compound & space group & method & result \\
\hline
LaCoPdSb2 & P4/nmm & DFT-r2SCAN & heat of formation -0.77 eV per atom \\
ScInBiO2 & I4mm & DFT (LDA) & density of states within about 0.4 eV of the Fermi energy 0.213 states/eV per atom; ΔE_mix vs. I4/mmm Sc2BiO2 and I4/mmm In2BiO2 10.40 meV per atom \\